Calculated properties

crystal; space group; functional; result
LaNiHf2N4 (lanthanum nickel hafnium nitride); Cmcm; DFT (r2SCAN); volume of the unit cell (Z = 4) 400.3 Å³
NaLiSc2Se4 (sodium lithium scandium selenide); P4/mmm; AM05; volume of the unit cell (8 atoms) 164.0 Å³
Co3Bi; I4/mmm; DFT (PBEsol); volume of the unit cell (Z = 2) 104.6 Å³
lithium hydrogen selenide (LiHSe); Cc; DFT (PBEsol); volume of the unit cell (Z = 4) 210.0 Å³